Compound & Symmetry & System & Theory & Birefringent walk-off at the best phase-matching orientation for a 1550 nm pump [deg] & Birefringence at a wavelength of 1550 nm & Shortest wavelength generated by phase-matched frequency doubling [nm] \\
\hline
K2SeS2 & Cmc21 & wavelength: 1550 & crystal optics for second-harmonic generation (r2SCAN+rVV10's bands, shifted to HSE06's gap) & 11.9 & 0.521 & 655 \\